Simulation summary

Compound & Symmetry & System & Functional & Result \\
\hline
Ba3LaRu2O9 & P63/mmc & S substituting for O (6-fold site), 1 in 18 & HSE06 & calculated widest gap in the density of states around E_F 0.594 eV; calculated energy separation between the highest filled and lowest empty states 0.594 eV; total spin moment per cell 6 Bohr magnetons; largest single-site spin moment (m_max) 0.910 Bohr magnetons \\
GeS & - & neutral S vacancy defect in a sheet, calculated in a cell of 32 atoms & HISS & calculated widest gap in the density of states around E_F 1.912 eV; calculated energy separation between the highest filled and lowest empty states 1.912 eV \\
ordered Ga0.25Al0.75P0.75As0.25 & Pm & - & AK13 & calculated widest gap in the density of states around E_F 2.474 eV; calculated energy separation between the highest filled and lowest empty states 2.474 eV \\
Fr4TlF5 & I4 & neutral F vacancy defect (5-fold site), calculated in a cell of 40 atoms & HSE06 & calculated widest gap in the density of states around E_F 3.645 eV; calculated energy separation between the highest filled and lowest empty states 1.332 eV; total spin moment per cell 1 Bohr magnetons; largest single-site spin moment (m_max) 0.213 Bohr magnetons \\
Mg6NiO8 & Fm-3m & neutral Mg vacancy, 30-atom cell & HSE06 & calculated widest gap in the density of states around E_F 1.779 eV; calculated energy separation between the highest filled and lowest empty states 0.217 eV; total spin moment per cell 2 Bohr magnetons; largest single-site spin moment (m_max) 0.430 Bohr magnetons \\
NaBa2O6I & I4/mmm & - & r²SCAN & calculated widest gap in the density of states around E_F 3.257 eV; calculated energy separation between the highest filled and lowest empty states 3.257 eV \\